crystal  space group  method  result
RbSiHSe₃  No. 12  r2SCAN+rVV10  occupied Se 4p band centre relative to the VBM -2.32 eV
roquesite (CuInS₂)  -  DFT-r2SCAN  occupied S 3p band centre relative to the VBM -4.08 eV
RbEuAsS₃  No. 14  r2SCAN+rVV10  occupied As 4s band centre relative to the VBM -12.31 eV; n(As 4p) per atom summed over filled states 2.8; n(S 3p) per atom summed over filled states 4.7; occupied S 3p band centre relative to the VBM -4.00 eV
AgMnP₂S₆  No. 5  r2SCAN+rVV10  occupied S 3p band centre relative to the VBM -3.26 eV
Ac₂H₂TeSe  No. 164  DFT-r2SCAN  occupied Te 5s band centre relative to the VBM -9.37 eV; n(Te 5p) per atom summed over filled states 4.4; occupied Te 5p band centre relative to the VBM -0.95 eV; n(Se 4p) per atom summed over filled states 4.5; occupied Se 4p band centre relative to the VBM -1.59 eV
Cs3SbTe4  I-43m  r2SCAN+rVV10  occupied Te 5s band centre relative to the VBM -9.66 eV; n(Te 5p) per atom summed over filled states 4.7; occupied Te 5p band centre relative to the VBM -0.91 eV
RbNaUCl₆  No. 163  r2SCAN+U  occupied Cl 3p band centre relative to the VBM -2.33 eV
La₂CuTiSe₅  No. 36  DFT-r2SCAN  occupied Ti 3d band centre relative to the VBM -2.04 eV; n(Se 4p) per atom summed over filled states 4.6; occupied Se 4p band centre relative to the VBM -3.22 eV
Cs₂RbBAs₂  No. 15  r2SCAN+rVV10  occupied As 4s band centre relative to the VBM -9.43 eV; n(As 4p) per atom summed over filled states 4.1; occupied As 4p band centre relative to the VBM -1.33 eV
Cs₂TeI₂Br₄  No. 139  r2SCAN+rVV10  occupied I 5p band centre relative to the VBM -1.35 eV; n(Br 4p) per atom summed over filled states 5.5; occupied Br 4p band centre relative to the VBM -1.98 eV
Sr2YbAsCl3  P4/mmm  r2SCAN+rVV10  occupied As 4p band centre relative to the VBM -2.57 eV; n(Cl 3p) per atom summed over filled states 5.6; occupied Cl 3p band centre relative to the VBM -5.96 eV
TlCaMnCl₆  No. 147  r2SCAN+U+rVV10  occupied Cl 3p band centre relative to the VBM -2.24 eV
CaAu₂SiTe₄  No. 23  r2SCAN+rVV10  occupied Te 5p band centre relative to the VBM -2.73 eV
Ag₅BiCl₁₂  No. 2  r2SCAN+rVV10  occupied Cl 3p band centre relative to the VBM -2.62 eV
Cs₄SnCl₆  No. 167  r2SCAN+rVV10  occupied Cl 3p band centre relative to the VBM -2.16 eV
LiTl₂CuCl₄  No. 70  r2SCAN+rVV10  occupied Cl 3p band centre relative to the VBM -3.45 eV
Y3SeBr4Cl3  P3m1  r2SCAN+rVV10  occupied Cl 3p band centre relative to the VBM -2.24 eV
CsAcZnSe₃  No. 63  r2SCAN+rVV10  occupied Ac 5f band centre relative to the VBM -2.10 eV; n(Se 4p) per atom summed over filled states 4.9; occupied Se 4p band centre relative to the VBM -1.24 eV
La₂PdTe₃  No. 62  r2SCAN+rVV10  occupied Te 5s band centre relative to the VBM -11.28 eV; n(Te 5p) per atom summed over filled states 4.4; occupied Te 5p band centre relative to the VBM -2.92 eV
BaLuAgTeS₂  No. 11  r2SCAN+rVV10  occupied S 3p band centre relative to the VBM -3.75 eV
PbTe  No. 194  r2SCAN+rVV10  occupied Te 5p band centre relative to the VBM -2.09 eV
KGd2CuSe4  Cmcm  r2SCAN+rVV10  occupied Cu 3d band centre relative to the VBM -1.84 eV; n(Se 4p) per atom summed over filled states 4.8; occupied Se 4p band centre relative to the VBM -2.65 eV
Tl₂ZnSnTe₄  No. 121  r2SCAN+rVV10  occupied Sn 5s band centre relative to the VBM -7.99 eV; n(Sn 5p) per atom summed over filled states 2.3; n(Te 5s) per atom summed over filled states 1.8; occupied Te 5s band centre relative to the VBM -10.83 eV; n(Te 5p) per atom summed over filled states 4.5; occupied Te 5p band centre relative to the VBM -2.19 eV